LiAuF6 (R-3) / PET-OMAD-S (machine-learned potential) / volume of the unit cell (hexagonal axes, 24 atoms) 306.2 Å³
tetragonal YGaSnSi (No. 123) / DFT-r2SCAN / cell volume V 169.1 Å³ / number of formula units Z 2
orthorhombic Ac₂Ti₂O₇ (No. 74) / DFT-r2SCAN / cell volume V 594.9 Å³ / number of formula units Z 4
monoclinic KGeF₂Cl (No. 11) / SevenNet-0+D3(BJ) (machine-learned potential) / volume of the unit cell 216.4 Å³ / number of atoms in the cell 10
tetragonal Y₃AgZn₂ (No. 123) / DFT-PBEsol / volume of the unit cell (Z = 1) 132.9 Å³
cubic GeIn (No. 221) / DFT-PBE / volume of the unit cell (Z = 1) 46.42 Å³
tetragonal URu₂Si₂ (No. 139) / LDA+U (remark: not the ground state) / cell volume V 156.0 Å³ / number of formula units Z 2
trigonal Mg₃Ta₅Si₄N₁₄ (No. 156) / DFT-r2SCAN / cell volume V (Z = 1) 275.9 Å³
rhombohedral Zn₂Si (No. 166) / optB88-vdW / volume of the unit cell (hexagonal axes) 299.0 Å³ / number of atoms in the cell 18
orthorhombic YRe₂SiC (No. 63) / PET-OMat-S (machine-learned potential) / conventional cell volume 314.3 Å³ / number of atoms in the cell 20 / volume per atom 15.72 Å³
monoclinic InB₅As₆ (No. 8) / GFN1-xTB (tight binding) / conventional cell volume 357.5 Å³ / number of formula units Z 2 / volume per atom 14.90 Å³
tetragonal Ta₂Nb₂CN₃ (No. 139) / DFT-r2SCAN / unit cell volume (Z = 2) 173.4 Å³ / volume per atom 10.84 Å³
tetragonal MnFeCo₆ (No. 123) / DFT-PBE / volume of the unit cell 88.92 Å³ / number of atoms in the cell 8
Cs2RhCl3I3 (R3m) / DFT-PBE (remark: doubtful) / unit-cell volume (hexagonal axes, 27 atoms) 1055 Å³
HfWB3 (Cmcm) / DFT-r2SCAN / cell volume V (Z = 4) 200.4 Å³
orthorhombic LaPtNi (No. 74) / PET-OMat-S (machine-learned potential) / unit cell volume (12 atoms) 222.2 Å³
triclinic Ba₅VMo₄O₂₀ (No. 2) / r²SCAN+U / volume of the unit cell 1002 Å³ / number of atoms in the cell 60 / volume per atom 16.70 Å³
CuAgF2 (Pmma) / vdW-DF3-opt2 / volume of the conventional unit cell (8 atoms) 99.74 Å³
tetragonal Ba₂Cu₂STeF₂ (No. 99) / DFT-r2SCAN / cell volume V (8 atoms) 168.2 Å³
tetragonal Pt₄Ni₅PdCu₂ (No. 107) / EAM (force field) / unit cell volume (24 atoms) 300.6 Å³
tetragonal GdInAl₃ (No. 107) / DFT-HSE06 (remark: not the ground state) / cell volume V 216.5 Å³ / number of formula units Z 2
monoclinic RbLi₂AcSb₂ (No. 12) / DFT-r2SCAN / volume of the conventional unit cell 387.1 Å³ / number of atoms in the cell 12
triclinic CoAl₂₄B₇N₃₂ (No. 1) / DFT-r2SCAN / cell volume V (64 atoms) 623.4 Å³ / volume per atom 9.740 Å³
tetragonal CoPdP (No. 129) / DFT-PBEsol / unit cell volume (Z = 2) 73.58 Å³
orthorhombic LuB₃O₆ (No. 72) / DFT-r2SCAN / conventional cell volume 380.0 Å³ / number of formula units Z 4 / volume per atom 9.500 Å³
monoclinic Hg₂SrZnO₄ (No. 10) / MACE-MPA-0+D3(BJ) (machine-learned potential) / cell volume V (Z = 1) 133.6 Å³
dreyerite (BiVO₄) / DFT-HSE06 / unit cell volume 342.6 Å³ / number of formula units Z 4
orthorhombic NbAuLi (No. 67) / DFT (LDA) / volume of the unit cell 192.7 Å³ / number of formula units Z 4
MgSnP2 (P-4m2) / r²SCANh / unit cell volume (Z = 1) 98.92 Å³ / volume per atom 24.73 Å³
K2TiO2S (Cmcm) / r²SCAN+rVV10 / conventional cell volume (24 atoms) 445.9 Å³
orthorhombic GeMoO₅ (No. 46) / DFT-r2SCAN / unit cell volume (Z = 4) 387.2 Å³
monoclinic Cs₂NaMn(CN)₆ (No. 14) / DFT-r2SCAN / unit-cell volume (32 atoms) 640.6 Å³ / volume per atom 20.02 Å³